Calculated properties

According to r2SCAN, SrCuS2O6 (P-1) has a volume of the conventional unit cell (Z = 4) of 554.8 Å³. At the r²SCAN+U level, the zinc iron scandium oxide Zn2FeScO5 (C2/m) shows a volume of the conventional unit cell of 834.5 Å³ and a number of formula units Z of 8.